Simulation summary

Ga2InAlPSb3 (No. 6) | MACE-MPA-0 (machine-learned potential) | cell volume: 231.4 Å³ | number of formula units Z: 1
NbTaSrBa3O9 (No. 156) | r2SCAN meta-GGA | unit cell volume: 234.7 Å³ | number of atoms in the cell: 15
magnesium zinc cobalt fluoride (MgZnCo2F10) (No. 5) | r2SCAN meta-GGA | conventional cell volume: 334.7 Å³ | number of formula units Z: 2
intermetallic CeZn3 (No. 62) | r2SCAN meta-GGA | conventional cell volume (16 atoms): 308.3 Å³
strontium copper antimonide (Sr2CuSb) (No. 139) | optB88-vdW | volume of the unit cell (Z = 2): 241.0 Å³
Li2GeC3I4 (No. 164) | r2SCAN+rVV10 | conventional cell volume (20 atoms): 508.2 Å³ | volume per atom: 25.41 Å³
Sn3S2Te (No. 164) | r2SCAN meta-GGA | unit cell volume (Z = 2): 322.9 Å³
Sr3AgAl3 (C2/m) | r2SCAN meta-GGA | cell volume V (Z = 4): 831.0 Å³
fcc magnesium | PBEsol+D3(BJ) | unit cell volume: 85.64 Å³ | number of atoms in the cell: 4
strontium zirconium oxide (Sr2Zr3O8) (No. 12) | DFT (PBEsol) | unit cell volume: 393.1 Å³ | number of formula units Z: 2 | volume per atom: 15.12 Å³
Nd4PoTe5 (No. 26) | r2SCAN+rVV10 | cell volume V: 658.0 Å³ | number of formula units Z: 2
intermetallic IrPd3 (No. 221) | PET-OMat-S (machine-learned potential) | unit cell volume (Z = 1): 59.92 Å³